Simulation summary

K3B5O8(OH)2 (space group Fdd2) / r2SCANh / calculated least direct gap: 6.40 eV / density: 2.19 g/cm³ / energy above competing phases: 4 meV/atom
AuCuTe₂ (space group P3m1) / DFT (LDA) / calculated band gap: 0.00 eV
BaSiS₃ (space group P2₁/c) / DFT-HSE06 / least vertical distance from the electrons' band to the next, near its edge, in HSE06, up to 5 eV: 0.01 eV
Sn₂VTiS₈ (space group P-3m1), -2.4% biaxial strain in the (0001) plane / HLE17 / calculated band gap: 0.00 eV
benitoite-type TlGe₃TaO₉ / DFT-r2SCAN / electron density of states mass: 2.6 m_e / effective density of conduction states at 300 K: 1e+20 per cm³ / distance to the next conduction band: 0.04 eV / hole mass: 4.7 m_e / hole density of states mass: 7.2 m_e / effective density of valence states at 300 K: 4.9e+20 per cm³
TlInF₆ (space group R-3) / DFT-r2SCAN / elastic constant C33: 68.22 GPa / elastic constant C44: 34.62 GPa / Poisson's ratio (Hill average): 0.229 / longitudinal speed of sound in a polycrystal: 2.885 km/s / transverse speed of sound in a polycrystal: 1.711 km/s / elastic Debye temperature: 228.8 K
InMg₈Sb₇F₄₀ (space group P1) / DFT-r2SCAN / formation energy: -3.04 eV/atom
Pb4Cd2Se5Te (space group P-3m1), (10-10) surface, 3.7 Å film / LAK (remark: doubtful: it includes the strain energy of another functional's geometry) / surface energy: 0.33 J/m2
vertical PbO/BiTeI heterostructure of monolayers / r2SCAN+rVV10 / binding energy: 10.1 meV/Å² / spacing: 3.76 Å / interface dipole: -0.164 eV
Nb6RuPt (space group Pm-3) / DFT-r2SCAN (remark: metallic, and in good metals electrons carry most of the heat) / bulk over shear modulus: 2.21 / longitudinal sound speed: 5.84 km/s / transverse sound speed: 3.10 km/s / mean sound speed: 3.47 km/s / Debye temperature: 400 K / minimum lattice thermal conductivity: 1.0 W/(m K)
La₄Ge₂Bi (space group I-42d) / DFT-r2SCAN / site moments (La): 0.07 μB
Ni5Rh2Pt2 (space group C2/m) / DFT-r2SCAN / formation energy: -0.05 eV/atom
TcMg₂Sc₃ (space group Cmmm) / phonons alone in r2SCAN, at 300 K / mean free path of electrons at 300 K in r2SCAN, with any correction for spin-orbit coupling: 4.7 nm / phonon-limited resistivity at 300 K: 47.59 μΩ cm
GeF2 (space group P212121), (010) surface, ending in half a plane of Ge over F, F, F, F, 2 Ge and F / r2SCAN+rVV10 / outer atoms move out from slab middle (Ge): -0.24 Å
Cu₃Ag₂F₈ (space group C2/m) / DFT-HSE06 / calculated band gap: 3.55 eV
Ru₃Ti (space group Pm-3m), on the lattice of TiCo3 / DFT-HSE06 / calculated band gap: 0.00 eV
ZnGeAsP (space group I212121) / r2SCAN+rVV10 / magnetic moment: 0.00 μB/atom
FeRb₂Br₄ (space group I4/mmm) / DFT-r2SCAN (remark: not the ground state) / volume: 33.8 Å³/atom
Ba₇B₄Se₁₃ (space group C2/c) / r2SCAN+rVV10 / shear modulus: 18.2 GPa / Young's modulus: 46.1 GPa / Poisson ratio: 0.27 / density: 4.89 g/cm³ / hydrostatic bulk modulus: 33.1 GPa / universal anisotropy index: 0.15
PbSb₄S₇ (space group P2₁/m) / r2SCAN+rVV10 / electrons per atom (filled shells, Pb 6s): 1.9 / band centre from the valence band top (filled shells, Pb 6s): -6.85 eV / electrons per atom (filled shells, Pb 6p): 1.6 / electrons per atom (filled shells, Sb 5s): 1.9 / band centre from the valence band top (filled shells, Sb 5s): -8.25 eV / electrons per atom (filled shells, Sb 5p): 2.4
Zn2SnSiAs4 (space group I-4) / AMSET without the carriers' screening of phonons (r2SCAN's bands fitted to HSE06's, with spin-orbit coupling) / Seebeck coefficient with 10¹⁹ electrons per cm³ at 900 K by AMSET: -303 μV/K / rate at which polar phonons scatter electrons in the pure crystal at 900 K: 29.8 per ps / share of polar phonons in the pure crystal's scattering of electrons at 900 K: 81 % / conductivity with 10¹⁹ electrons per cm³ at 900 K by AMSET: 246 S/cm
Nb2MoPt (space group Fm-3m) / DFT-HSE06 / formation energy: -0.26 eV/atom
Hf4Au2CN (space group P-3m1) / DFT-r2SCAN / wavelength (dip in reflectance): 510 nm / reflectance (dip in reflectance): 39 %
Zn₃Rh₂Sr₂ (space group C2/m) / DFT-r2SCAN / elastic constant (C44): 42.3 GPa / elastic constant (C55): 19.6 GPa / elastic constant (C66): 24.2 GPa / elastic constant (C15): -6.6 GPa / elastic constant (C25): 7.1 GPa / elastic constant (C35): 15.7 GPa